Within PBEsol+DMFT, tetragonal Ti2Cr2N3 [#139] (applied [110]–[001] shear of +2.25%) is found to have an electronic specific heat coefficient Cel/T of 26.509 mJ/(mol K²).
ScTi3In3 [P63/m] was studied in r²SCAN, where its energy above the convex hull equals 69 meV per atom, its E_coh per atom equals 3.87 eV atom⁻¹, its total DOS at the Fermi energy equals 0.51 per eV per atom, its unenhanced Sommerfeld coefficient γ equals 8.47 mJ/(mol K²) and its D_calc equals 6.29 g/cm³.
Zr2Ag5B2 [P-3m1] (element: Ag) was studied in r²SCAN, harmonic, at constant volume, where its r²SCAN-calculated harmonic lattice heat capacity Cv at 298 K equals 192.6 J/(mol K).
orthorhombic La2RhIrAl4 [#38] was studied in r²SCAN, where its energy above the convex hull equals 1 meV per atom, its E_coh per atom equals 5.20 eV atom⁻¹, its total DOS at the Fermi energy equals 0.63 per eV per atom, its unenhanced Sommerfeld coefficient γ equals 11.84 mJ/(mol K²), its D_calc equals 6.79 g/cm³ and its formation energy with SOC equals -0.852 eV atom⁻¹.
The (110) face of tetragonal VW2Si6 [#139] (film 4.5 angstroms in thickness) was studied in PBEsol+DMFT, where its electronic specific heat coefficient Cel/T equals 28.944 mJ/(mol K²).
Within r²SCAN, monoclinic Zr2NiRh [#11] is found to have an energy above the convex hull of 12 meV per atom, an E_coh per atom of 6.02 eV atom⁻¹, a total DOS at the Fermi energy of 0.76 per eV per atom, an unenhanced Sommerfeld coefficient γ of 7.12 mJ/(mol K²) and a D_calc of 8.23 g/cm³.
Within r²SCAN, orthorhombic Fe2Rh3Ir3 [#47] is found to have an energy above the convex hull of 31 meV per atom, an E_coh per atom of 5.98 eV atom⁻¹, a total DOS at the Fermi energy of 0.85 per eV per atom, an unenhanced Sommerfeld coefficient γ of 16.08 mJ/(mol K²), a D_calc of 15.22 g/cm³ and a formation energy with SOC of -0.105 eV atom⁻¹.
orthorhombic Hf6CoRu5 [#71] was studied in r²SCAN, where its energy above the convex hull equals 19 meV per atom, its E_coh per atom equals 6.97 eV atom⁻¹, its total DOS at the Fermi energy equals 0.36 per eV per atom, its unenhanced Sommerfeld coefficient γ equals 10.2 mJ/(mol K²), its D_calc equals 13.51 g/cm³ and its formation energy with SOC equals -0.780 eV atom⁻¹.
Within PBEsol+DMFT, LaNiCu2 [R-3m] is found to have an electronic specific heat coefficient Cel/T of 12.336 mJ/(mol K²).
Within r²SCAN, hexagonal LiPrSn [#186] is found to have a constant-volume heat capacity at 50 K of 29.7 J/(mol K), a constant-volume heat capacity at 100 K of 49.2 J/(mol K), a constant-volume heat capacity at 200 K of 64.2 J/(mol K), a constant-volume heat capacity at 298 K of 69.3 J/(mol K), a constant-volume heat capacity at 600 K of 73.2 J/(mol K) and a constant-volume heat capacity at 1000 K of 74.4 J/(mol K).
Within r²SCAN, harmonic, orthorhombic Sr9Mg4Sb9 [#55] is found to have an upper-to-lower edge frequency ratio of the lowest phonon band gap (r2SCAN, 1 if no gap) of 1.13, a zero-point energy EZP from r2SCAN phonons of 21.7 meV per atom and a vibrational entropy S_vib at 298 K (r2SCAN) of 937 J/(mol K).
Within r²SCAN+rVV10, amorphous Se0.76Si0.24 (remark: a learned potential made the glass) is found to have a lattice vibrational entropy at 300 K of 4.52 k_B per atom and a zero-point energy (ZPE) of 35.7 meV per atom.
Within a learned potential, harmonic, on a structure that the potential relaxed and DFT didn't, monoclinic KSbTeSe [#11] is found to have an edge ratio ν_high/ν_low of the lowest-lying vibrational band gap predicted by an ML potential (1 for a gapless spectrum) of 1.23, a MLIP zero-point energy E_ZPE of 20.5 meV per atom and a harmonic lattice entropy at 298 K from ML force field phonons of 179.2 J/(mol K).
orthorhombic Ti6Co5Pd [#71] was studied in r²SCAN, where its energy above the convex hull equals 37 meV per atom, its E_coh per atom equals 5.05 eV atom⁻¹, its total DOS at the Fermi energy equals 0.79 per eV per atom, its unenhanced Sommerfeld coefficient γ equals 22.2 mJ/(mol K²) and its D_calc equals 6.90 g/cm³.
tetragonal ScZrBi [#139] was studied in r²SCAN, where its energy above the convex hull equals 14 meV per atom, its E_coh per atom equals 4.57 eV atom⁻¹, its total DOS at the Fermi energy equals 1.07 per eV per atom, its unenhanced Sommerfeld coefficient γ equals 7.53 mJ/(mol K²), its D_calc equals 7.87 g/cm³ and its formation energy with SOC equals -0.540 eV atom⁻¹.
triclinic BaTi12Se16 [#2] was studied in r²SCAN, where its energy above the convex hull equals 0.0 meV per atom, its E_coh per atom equals 4.84 eV atom⁻¹, its total DOS at the Fermi energy equals 0.28 per eV per atom, its unenhanced Sommerfeld coefficient γ equals 19.4 mJ/(mol K²) and its D_calc equals 5.34 g/cm³.
Within r²SCAN, monoclinic Ta2NbMo8 [#12] is found to have an energy above the convex hull of 26 meV per atom, an E_coh per atom of 6.23 eV atom⁻¹, a total DOS at the Fermi energy of 0.49 per eV per atom, an unenhanced Sommerfeld coefficient γ of 12.6 mJ/(mol K²), a D_calc of 11.39 g/cm³ and a formation energy with SOC of -0.109 eV atom⁻¹.
Ba6CuAu [P-31c] was studied in r²SCAN, where its energy above the convex hull equals 17 meV per atom, its E_coh per atom equals 2.65 eV atom⁻¹, its total DOS at the Fermi energy equals 0.72 per eV per atom, its unenhanced Sommerfeld coefficient γ equals 13.68 mJ/(mol K²), its D_calc equals 4.23 g/cm³ and its formation energy with SOC equals -0.209 eV atom⁻¹.
Within r²SCAN, monoclinic Zr2Ti3Si4 [#14] is found to have an energy above the convex hull of 0.0 meV per atom, an E_coh per atom of 5.86 eV atom⁻¹, a total DOS at the Fermi energy of 0.56 per eV per atom, an unenhanced Sommerfeld coefficient γ of 11.88 mJ/(mol K²) and a D_calc of 4.99 g/cm³.
Within PBEsol, tetragonal ZnInGaTe4 [#82] is found to have a direction-averaged CLTE at 300 K of 8.857 ppm/K, an overall Grueneisen parameter (T = 300 K) of 0.668, an isobaric heat capacity at 300 K of 169.96 J/(mol K) and an entropy (298.15 K) of 306.74 J/(mol K).
BaAgScSe3 [P21/m] was studied in r²SCAN+rVV10, where its constant-volume heat capacity at 50 K equals 62.4 J/(mol K), its constant-volume heat capacity at 100 K equals 111.6 J/(mol K), its constant-volume heat capacity at 200 K equals 138.0 J/(mol K), its constant-volume heat capacity at 298 K equals 144.0 J/(mol K), its constant-volume heat capacity at 600 K equals 148.2 J/(mol K) and its constant-volume heat capacity at 1000 K equals 149.4 J/(mol K).
triclinic La2CuRhO6 [#2] was studied in r²SCAN+U, where its energy above the convex hull equals 17 meV per atom, its total DOS at the Fermi energy equals 0.12 per eV per atom, its unenhanced Sommerfeld coefficient γ equals 2.9 mJ/(mol K²) and its D_calc equals 7.29 g/cm³.
orthorhombic SrCaAgGa [#38] was studied in r²SCAN, where its energy above the convex hull equals 71 meV per atom, its E_coh per atom equals 2.74 eV atom⁻¹, its total DOS at the Fermi energy equals 0.86 per eV per atom, its unenhanced Sommerfeld coefficient γ equals 8.08 mJ/(mol K²) and its D_calc equals 4.35 g/cm³.
Within PBEsol+DMFT, orthorhombic Ni3GeS4 [#42] is found to have an electronic specific heat coefficient Cel/T of 23.032 mJ/(mol K²).
Within r²SCAN, pyrochlore Y2Ru2O7 is found to have a heat capacity per unit mass at 300 K of 0.439 kJ/(kg K) and an electronic part of the specific heat of 1 J/(mol K).
Within r²SCAN, tetragonal CuAl [#123] is found to have an energy above the convex hull of 69 meV per atom, an E_coh per atom of 3.91 eV atom⁻¹, a total DOS at the Fermi energy of 0.27 per eV per atom, an unenhanced Sommerfeld coefficient γ of 1.28 mJ/(mol K²) and a D_calc of 5.80 g/cm³. Experiment gives CuAl (body-centered orthorhombic) a density of 5.13 g/cm³.
orthorhombic TiCoCuAl [#47] was studied in PBEsol+DMFT, where its electronic specific heat coefficient Cel/T equals 10.332 mJ/(mol K²).
tetragonal CuNiTe2 [#115] was studied in r²SCAN+rVV10, where its energy above the convex hull equals 96 meV per atom, its E_coh per atom equals 3.60 eV atom⁻¹, its total DOS at the Fermi energy equals 0.72 per eV per atom, its unenhanced Sommerfeld coefficient γ equals 6.76 mJ/(mol K²), its D_calc equals 7.29 g/cm³ and its formation energy with SOC equals -0.083 eV atom⁻¹.
monoclinic K3Cr11S18 [#12] was studied in r²SCAN, where its constant-volume heat capacity at 50 K equals 118 J/(mol K), its constant-volume heat capacity at 100 K equals 352 J/(mol K), its constant-volume heat capacity at 200 K equals 618 J/(mol K), its constant-volume heat capacity at 298 K equals 707 J/(mol K), its constant-volume heat capacity at 600 K equals 774 J/(mol K) and its constant-volume heat capacity at 1000 K equals 790 J/(mol K).
tetragonal Sc3Co2Zn [#123] was studied in PBEsol+DMFT, where its electronic specific heat coefficient Cel/T equals 13.548 mJ/(mol K²).
Within PBEsol, T2-MgAl2C2 [P-3m1] is found to have a lowest Γ-point phonon frequency excluding acoustic modes (imaginary reported as negative) of 220.7 cm^-1, a direction-averaged CLTE at 300 K of 9.194 ppm/K, a linear thermal expansion coefficient perpendicular to the c axis at 300 K of 5.322 ppm/K, a linear expansion coefficient α∥c at 300 K of 16.94 ppm/K, an overall Grueneisen parameter (T = 300 K) of 1.455 and an isobaric heat capacity at 300 K of 89.00 J/(mol K).
monoclinic Sr3TaO6 [#12] was studied in r²SCAN, where its energy above the convex hull equals 104 meV per atom, its E_coh per atom equals 6.01 eV atom⁻¹, its total DOS at the Fermi energy equals 0.41 per eV per atom, its unenhanced Sommerfeld coefficient γ equals 9.6 mJ/(mol K²), its D_calc equals 5.79 g/cm³ and its formation energy with SOC equals -2.968 eV atom⁻¹.